Simulation summary

formula  space group  theory  result
TiTe5  #8  r²SCAN+rVV10  electron effective mass m_e* along the b direction 0.15 mₑ; electron m* at 4° relative to the a axis 0.19 mₑ; electron effective mass at 4° from the normal to the ab plane 1.5 mₑ
K3CrCO7P  #11  r²SCAN+U  electron effective mass m_e* along the b direction 0.68 mₑ; [101]-direction electron mass 40 mₑ
KPHSe3  #12  r²SCAN+rVV10  electron effective mass m_e* along the b direction 0.27 mₑ; effective mass of electrons along the crystallographic a axis 0.28 mₑ; conduction-band effective mass normal to the (001) plane 1.1 mₑ
V5MgO12  #1  r²SCAN+U  electron m* at 28° relative to the a axis 3.6 mₑ; electron effective mass at 29° from the normal to the ac plane 5.0 mₑ; electron effective mass at 12° from the normal to the ab plane 6.6 mₑ